Calculated properties

monoclinic perovskite PrNiO$_{3}$ by HSE06 (remark: 4f moments left out) → magnetic moment per atom 0.0 μB/atom
Hf$_{2}$TaN$_{3}$ (space group R3m) by r2SCAN → magnetic moment per atom 0.0 μB/atom
PrIr2Be2 (space group Fddd) by r2SCAN (remark: 4f moments left out) → magnetic moment per atom 0.0 μB/atom
AlO(OH) (space group P21) by r²SCAN+rVV10 → magnetic moment per atom 0.0 μB/atom
V2IBr5 (space group Cm) by r²SCAN+U (remark: the magnetic order is undecided) → magnetic moment per atom 0.5 μB/atom
MgS2 (space group Pnnm) by r2SCAN → magnetic moment per atom 0.0 μB/atom
BaHf₂SrTe₆ (space group #31) by r²SCAN+rVV10 → magnetic moment per atom 0.0 μB/atom
LuNi$_{2}$Sn (space group Fm$\bar{3}$m), lattice fixed to that of LiNi$_{2}$Sn by WC → magnetic moment per atom 0.0 μB/atom
Tl$_{2}$BiSbO$_{4}$ (space group C2) by r²SCAN+rVV10 → magnetic moment per atom 0.0 μB/atom
NaCaCrF$_{6}$ (space group P$\bar{3}$1c) by PBEsol (remark: the magnetic order is undecided) → magnetic moment per atom 0.3 μB/atom
ThAuBi (space group P$\bar{6}$m2) by r²SCAN+rVV10 → magnetic moment per atom 0.0 μB/atom
CaHgIn$_{2}$ (space group Cmcm) by r2SCAN → magnetic moment per atom 0.0 μB/atom
NaZnAl (space group Imma) by r2SCAN → magnetic moment per atom 0.0 μB/atom
Ba$_{2}$PtHg (space group Fm$\bar{3}$m) by r2SCAN → magnetic moment per atom 0.0 μB/atom
Ti$_{5}$Mo$_{5}$Ge$_{2}$B$_{4}$ (space group Cm) by r2SCAN → magnetic moment per atom 0.0 μB/atom
NiCl3 (space group R-3) by r²SCAN+rVV10 (remark: the magnetic order is undecided) → magnetic moment per atom 0.0 μB/atom
Co$_{3}$Pd(100) slab (space group Imm2), d$_{slab}$ = 5.1 Å by r2SCAN → magnetic moment per atom 1.5 μB/atom
NaPbVO$_{4}$ (space group P$\bar{1}$) by r2SCAN → magnetic moment per atom 0.0 μB/atom
CsCuCl3 (space group P-3) by r²SCAN+rVV10 → magnetic moment per atom 0.0 μB/atom
Co$_{2}$F$_{6}$·3H$_{2}$O (space group Cm) by r²SCAN+rVV10 → magnetic moment per atom 0.0 μB/atom
YHPo (space group P-6m2) by HSE06 → magnetic moment per atom 0.0 μB/atom
Zr$_{2}$FeAl$_{3}$ (space group R$\bar{3}$m) by r2SCAN → magnetic moment per atom 0.3 μB/atom
Yb$_{2}$ZrS$_{4}$ (space group I4/mmm) by BEEF-vdW → magnetic moment per atom 0.0 μB/atom
LiMg$_{3}$Au$_{4}$Ge$_{4}$ (space group P$\bar{4}$3m) by r2SCAN → magnetic moment per atom 0.0 μB/atom
irarsite (IrAsS) (space group P2$_{1}$3) by r2SCAN → magnetic moment per atom 0.0 μB/atom
LiScB₂C₂ (space group Imm2, #44) by r2SCAN → magnetic moment per atom 0.0 μB/atom
InNbOF4 (space group P21/c) by r²SCAN+rVV10 → magnetic moment per atom 0.0 μB/atom
AgCuO$_{2}$ (space group C2/m) by r²SCAN+rVV10 → magnetic moment per atom 0.0 μB/atom
Li$_{5}$BCH$_{2}$ (space group P$\bar{6}$m2) by r2SCAN → magnetic moment per atom 0.0 μB/atom
KNaSmNbO5 (space group P4/nmm) by HSE06 (remark: 4f moments left out) → magnetic moment per atom 0.0 μB/atom
orthorhombic iridium monosilicide by r2SCAN → magnetic moment per atom 0.0 μB/atom
NbAs$_{2}$S$_{2}$ (space group R$\bar{3}$m) by r²SCAN+D3 → magnetic moment per atom 0.0 μB/atom